compound & space group & system & measured & method & calculated E_g [eV] \\
\hline
8H-zinc sulfide & P63mc & (11-20) plane strained biaxially by +1.6% & unstrained ZnS (8H, P63mc): band gap 3.83 eV & HSE06 & 3.21 \\
orthorhombic CsMgH3 & - & - & - & HSE06 & 3.94 \\
Sr2NpHfS6 & P21/c & - & - & r2SCAN & 1.34 \\
NpAl2 & P6/mmm & - & NpAl2 (MgCu2 type, Fd-3m): band gap 0 eV (metallic, no gap) & HSE12s & 0.00 \\
Hg3GeO4 & P1 & - & - & HSE06 & 3.04 \\
La2Pt & I4/mcm & - & - & HSEsol & 0.00 \\
HfPdGe & P-6m2 & - & - & HSE06 & 0.00 \\
SnPbCl4 & P-1 & - & - & DD-RSH-CAM & 4.64 \\
Rb2PdH6 & Fm-3m & -1% biaxial strain in the (001) plane & - & GW (G₀W₀@r²SCAN) & 6.12 \\
Na2Ca3CeSe6 & C2/m & - & - & HSE06 & 1.92 \\
TaAgPtPd & I-4m2 & same cell size and shape as TaRhPtPd & - & LDA & 0.00 \\
strontium lithium nitridoaluminate & P-1 & single point on the r2SCAN geometry & optical gap 4.7 eV & QSGW with the vertex & 5.51 \\
RbLiPbCl4 & P21/m & - & - & HSE06 & 4.98 \\
Ir5Ni3 & I-4m2 & (001) plane strained biaxially by -1.6% & - & HISS+SOC & 0.00 \\
La2TaNbO8 & P2 & +1.5% shear strain between [100] and [010] & - & GW (G₀W₀@r²SCAN) & 5.39 \\
TiZrCN & R3m & - & - & PBEsol+SOC & 0.00 \\